First-principles data

## ZrS₂ (space group P2₁/m), at 300 K
r2SCAN meta-GGA results
median phonon MFP for thermal transport: 45 nm
median group velocity of heat-carrying phonons: 2.9 km s⁻¹
thermal-conductivity-weighted median phonon lifetime: 14 ps

## SrCu₂GeSe₄ (space group Ama2), at 300 K
r2SCAN meta-GGA results
median phonon MFP for thermal transport: 31 nm
median group velocity of heat-carrying phonons: 2.0 km s⁻¹
thermal-conductivity-weighted median phonon lifetime: 14 ps

## MnP2O7 (space group P21), at 300 K
r2SCAN+U results
median phonon MFP for thermal transport: 29 nm
median group velocity of heat-carrying phonons: 3.5 km s⁻¹
thermal-conductivity-weighted median phonon lifetime: 7.6 ps

## SrCaSn (space group Pnma), at 600 K
r2SCAN meta-GGA results
median phonon MFP for thermal transport: 12 nm
median group velocity of heat-carrying phonons: 2.0 km s⁻¹
thermal-conductivity-weighted median phonon lifetime: 6.0 ps

## NiSO₄ (space group Cmcm), at 600 K
r2SCAN+U results
median phonon MFP for thermal transport: 11 nm
median group velocity of heat-carrying phonons: 3.5 km s⁻¹
thermal-conductivity-weighted median phonon lifetime: 3.1 ps

## ScGe₂ (space group Cmcm), at 600 K
r2SCAN meta-GGA results
median phonon MFP for thermal transport: 15 nm
median group velocity of heat-carrying phonons: 2.8 km s⁻¹
thermal-conductivity-weighted median phonon lifetime: 5.2 ps

## Hg2Ni2OF6 (space group Fd-3m), at 600 K
r2SCAN+U results
median phonon MFP for thermal transport: 13 nm
median group velocity of heat-carrying phonons: 1.8 km s⁻¹
thermal-conductivity-weighted median phonon lifetime: 6.0 ps

## CaAg₂ZnF₈ (space group P-1), at 300 K
r2SCAN meta-GGA results
median phonon MFP for thermal transport: 1.6 nm
median group velocity of heat-carrying phonons: 2.0 km s⁻¹
thermal-conductivity-weighted median phonon lifetime: 0.83 ps

## SrLaFeSnO6 (space group Pc), at 600 K
r2SCAN+U results
median phonon MFP for thermal transport: 27 nm
median group velocity of heat-carrying phonons: 3.2 km s⁻¹
thermal-conductivity-weighted median phonon lifetime: 6.2 ps

## MnV₂O₆ (space group C2/c), at 600 K
r2SCAN+U results
median phonon MFP for thermal transport: 1.5 nm
median group velocity of heat-carrying phonons: 2.5 km s⁻¹
thermal-conductivity-weighted median phonon lifetime: 0.66 ps

## layered Li₂MnO₃, at 300 K
r2SCAN+U results
median phonon MFP for thermal transport: 28 nm
median group velocity of heat-carrying phonons: 5.1 km s⁻¹
thermal-conductivity-weighted median phonon lifetime: 5.0 ps

## AlSnSbO6 (space group P-31c), at 300 K
r2SCAN meta-GGA results
median phonon MFP for thermal transport: 98 nm
median group velocity of heat-carrying phonons: 3.9 km s⁻¹
thermal-conductivity-weighted median phonon lifetime: 21 ps

## Pb2OClF (space group Cmme), at 300 K
r2SCAN meta-GGA results
median phonon MFP for thermal transport: 8.0 nm
median group velocity of heat-carrying phonons: 1.5 km s⁻¹
thermal-conductivity-weighted median phonon lifetime: 6.2 ps

## CaZnOS (space group Pnma), at 300 K
r2SCAN meta-GGA results
median phonon MFP for thermal transport: 59 nm
median group velocity of heat-carrying phonons: 2.7 km s⁻¹
thermal-conductivity-weighted median phonon lifetime: 20 ps

## Ga₇S₁₀ (space group R32), at 300 K
r2SCAN meta-GGA results
median phonon MFP for thermal transport: 180 nm
median group velocity of heat-carrying phonons: 2.3 km s⁻¹
thermal-conductivity-weighted median phonon lifetime: 62 ps

## NiZr₂S₄ (space group Cm), at 600 K
r2SCAN meta-GGA results
median phonon MFP for thermal transport: 47 nm
median group velocity of heat-carrying phonons: 3.0 km s⁻¹
thermal-conductivity-weighted median phonon lifetime: 14 ps

## Zn₂GaCr₃Te₈ (space group R-3m), at 300 K
r2SCAN+rVV10 results
median phonon MFP for thermal transport: 150 nm
median group velocity of heat-carrying phonons: 2.1 km s⁻¹
thermal-conductivity-weighted median phonon lifetime: 58 ps

## GaAlSe₃ (space group Cc), at 300 K
r2SCAN+rVV10 results
median phonon MFP for thermal transport: 88 nm
median group velocity of heat-carrying phonons: 2.2 km s⁻¹
thermal-conductivity-weighted median phonon lifetime: 37 ps

## La2OSeF2 (space group R-3m), at 300 K
r2SCAN meta-GGA results
median phonon MFP for thermal transport: 17 nm
median group velocity of heat-carrying phonons: 2.4 km s⁻¹
thermal-conductivity-weighted median phonon lifetime: 7.4 ps

## ZnMnTe₂ (space group R3m), at 300 K
r2SCAN+rVV10 results
median phonon MFP for thermal transport: 190 nm
median group velocity of heat-carrying phonons: 1.8 km s⁻¹
thermal-conductivity-weighted median phonon lifetime: 110 ps

## SrLa₂HfO₆ (space group R3), at 300 K
r2SCAN meta-GGA results
median phonon MFP for thermal transport: 69 nm
median group velocity of heat-carrying phonons: 2.6 km s⁻¹
thermal-conductivity-weighted median phonon lifetime: 19 ps

## β-FeSe (space group P4/nmm), at 300 K
r2SCAN+rVV10 results
median phonon MFP for thermal transport: 36 nm
median group velocity of heat-carrying phonons: 1.9 km s⁻¹
thermal-conductivity-weighted median phonon lifetime: 16 ps

## Ge₂SeS (space group R3m), at 300 K
r2SCAN+rVV10 results
median phonon MFP for thermal transport: 6.1 nm
median group velocity of heat-carrying phonons: 2.0 km s⁻¹
thermal-conductivity-weighted median phonon lifetime: 2.7 ps

## CuO (space group P4₂/mmc), at 600 K
r2SCAN meta-GGA results
median phonon MFP for thermal transport: 35 nm
median group velocity of heat-carrying phonons: 4.2 km s⁻¹
thermal-conductivity-weighted median phonon lifetime: 7.7 ps